When HgO<sub>5</sub>Zn<sub>4</sub> [I4/m] is calculated with LAK, the unit cell volume is 224.6 Å³ and the number of formula units Z is 2.